compound & symmetry & case & theory & electronic heat capacity coefficient γ [mJ/(mol K²)] & measured \\
\hline
orthorhombic ZrTi$_2$Co$_3$Cu$_6$ & Fmmm & - & PBEsol+DMFT & 10.96 & - \\
tetragonal TaMo$_2$B$_2$ & P4/mbm & under biaxial strain of +1.6% in the (001) plane & PBEsol+DMFT & 7.170 & - \\
tetragonal IrCo$_4$ & I4/m & - & PBEsol+DMFT & 53.85 & - \\
monoclinic Co$_2$NiSi$_3$P$_6$ & C2 & - & PBEsol+DMFT & 17.94 & - \\
tetragonal Ti$_2$MoSn & P4/mmm & - & PBEsol+DMFT & 6.656 & - \\
hexagonal ScTiNi & P$\bar{6}$2m & - & PBEsol+DMFT & 4.824 & - \\
orthorhombic MoCoGe & Pnma & at a pressure of 4 GPa & PBEsol+DMFT & 7.299 & - \\
MgCu2-type YNi$_2$ & - & calculated on the CmNi2 crystal lattice & PBEsol+DMFT & 3.036 & - \\
orthorhombic TiGeSi & Fdd2 & - & PBEsol+DMFT & 3.018 & - \\
trigonal Na$_2$NiO$_2$ & P$\bar{3}$m1 & - & PBEsol+DMFT & 17.280 & - \\
tetragonal VZrCN & P4mm & - & PBEsol+DMFT & 9.568 & - \\
orthorhombic rhodium monoarsenide (RhAs) & Pnma & [001] axis strained uniaxially by -1.6% & PBEsol+DMFT & 2.088 & - \\
rhombohedral CuGaW$_2$O$_6$ & R3 & - & PBEsol+DMFT & 13.30 & - \\
monoclinic Y$_2$Cr$_2$C$_3$ & C2/m & - & PBEsol+DMFT & 13.265 & - \\
tetragonal AgCu$_2$InSe$_4$ & I$\bar{4}$2m & - & PBEsol+DMFT & 16.784 & - \\
tetragonal WMoGe$_2$Si$_2$ & P4/mmm & (110) slab, 9.2 Å thin film & PBEsol+DMFT & 8.358 & - \\
orthorhombic TiNi$_2$ & Fmmm & - & PBEsol+DMFT & 7.425 & - \\
cubic ScIrRh$_6$ & Fm$\bar{3}$m & - & PBEsol+DMFT & 18.640 & - \\
trigonal VMoWSi$_3$C$_6$ & P3m1 & (1,1) superlattice & PBEsol+DMFT & 12.80 & - \\
NbCu2 & I4/mmm & - & PBEsol+DMFT & 5.625 & - \\
B2 cobalt monosilicide (CoSi) & - & [001] axis strained uniaxially by -0.5% & PBEsol+DMFT & 6.598 & unstrained CoSi (P213): Sommerfeld coefficient = 1.3 mJ/(mol K²) \\
TiCr2AlC2 & P63/mmc & at 20 GPa & PBEsol+DMFT & 12.372 & - \\
orthorhombic Ti$_5$Ir$_6$Cu & Immm & - & PBEsol+DMFT & 19.74 & - \\
orthorhombic TaPd$_5$ & Cmmm & (010)-plane biaxial strain: +2.4%, cell clamped out of plane & PBEsol+DMFT & 6.858 & - \\